crystal, space group, theory, volume of the unit cell (hexagonal axes) [Å³], number of formula units Z
MgZn₃S₃Se, R3m, SevenNet-l3i5 (machine-learned potential), 523.5, 3